DFT results

| Crystal | Space group | Theory | Result |
|---|---|---|---|
| Ag$_2$Zn$_3$Al$_3$ | #155 | HSE06 | unit cell volume (hexagonal axes, Z = 3) 390.9 Å³ |
| PtPdNi$_2$Si$_4$ | #6 | PET-OMat-S (machine-learned potential) | unit cell volume (Z = 1) 109.1 Å³ |
| YRh$_2$Zn$_3$ | #28 | PBEsol | unit cell volume (Z = 6) 582.8 Å³; volume per atom 16.19 Å³ |
| Hf$_7$TiMo$_6$ | #6 | PBEsol | unit cell volume 250.4 Å³; number of formula units Z 1 |
| In$_2$CO | #166 | PBE | unit cell volume (hexagonal axes, Z = 3) 169.6 Å³ |
| CuIn | P6/mmm | PBEsol | unit cell volume 108.2 Å³; number of formula units Z 3 |
| BeAl2Se4 | I-4 | r²SCAN+rVV10 | unit cell volume 309.3 Å³; number of atoms in the cell 14 |
| C$_{16}$H$_{14}$Cl$_2$N$_2$O$_2$ | #2 | r²SCAN+rVV10 | unit cell volume (36 atoms) 345.6 Å³; volume per atom 9.600 Å³ |
| HfSnI$_8$ | #3 | PBE+D3(BJ) | unit cell volume (Z = 1) 400.2 Å³ |
| Na4SnO3 | Cc | PBE | unit cell volume 583.7 Å³; number of atoms in the cell 32 |
| K2MgCdSb2 | P-4m2 | vdW-DF-C09 | unit cell volume 183.8 Å³; number of atoms in the cell 6 |
| corundum divanadium trioxide | #167 | LDA | unit cell volume (hexagonal axes) 271.5 Å³; number of formula units Z 6 |
| Sc$_2$TiRu$_3$ | #123 | r²SCAN | unit cell volume (Z = 1) 93.66 Å³ |
| RbTl$_2$TaSe$_4$ | #121 | PET-OMat-S (machine-learned potential) | unit cell volume (16 atoms) 554.9 Å³ |
| Fe2Co3Al | P-3m1 | r²SCAN | unit cell volume (6 atoms) 68.40 Å³ |
| Cu4Rh | I4/m | optPBE-vdW | unit cell volume (10 atoms) 126.6 Å³; volume per atom 12.66 Å³ |
| Mg2Si | Fm-3m | PBEsol+D3(BJ) | unit cell volume 248.3 Å³; number of atoms in the cell 12 |
| GeSi3O8 | C2 | SevenNet-l3i5+D3(BJ) (machine-learned potential) | unit cell volume 337.3 Å³; number of formula units Z 2; volume per atom 14.06 Å³ |
| O3-NaRhO$_2$ | #166 | r²SCAN | unit cell volume (hexagonal axes) 128.9 Å³; number of formula units Z 3; volume per atom 10.74 Å³ |
| ZrZn$_3$ | #221 | AM05 | unit cell volume (Z = 1) 62.41 Å³; volume per atom 15.60 Å³ |
| PtAg$_3$Cu$_4$ | #8 | SevenNet-l3i5 (machine-learned potential) | unit cell volume 235.9 Å³; number of atoms in the cell 16 |
| Ba2PbTeO6 | R-3 | PBEsol | unit cell volume (hexagonal axes) 480.9 Å³; number of formula units Z 3 |
| ZrNi$_2$Al | #194 | WC | unit cell volume (Z = 2) 113.9 Å³; volume per atom 14.24 Å³ |
| SrPd3P | P4/nmm | r²SCAN | unit cell volume 185.9 Å³; number of atoms in the cell 10 |
| C$_6$H$_{12}$N$_3$OP | #160 | r²SCAN+D3(BJ) | unit cell volume (hexagonal axes, 69 atoms) 532.3 Å³ |
| HfF2Br2 | Cmmm | CHGNet 0.3.0+D3(BJ) (machine-learned potential) | unit cell volume (10 atoms) 291.8 Å³ |
| Ba$_3$Sr$_3$As$_4$P$_2$ | #189 | LDA | unit cell volume (Z = 1) 369.0 Å³ |
| niobium(IV) oxide | #14 | r²SCAN | unit cell volume (Z = 4) 140.6 Å³; volume per atom 11.72 Å³ |
| ordered NiGe$_{0.5}$Si$_{0.5}$ | #11 | PET-OMat-S (machine-learned potential) | unit cell volume (8 atoms) 103.1 Å³ |
| Sc2Zn2O | Fd-3m | r²SCAN+rVV10 | unit cell volume 742.4 Å³; number of atoms in the cell 40 |
| RbGa(HPO$_3$)$_2$ | #186 | r²SCAN | unit cell volume (24 atoms) 308.4 Å³ |
| HfWSiGe | Pmmm | PET-OMAD-S (machine-learned potential) | unit cell volume (4 atoms) 64.57 Å³; volume per atom 16.14 Å³ |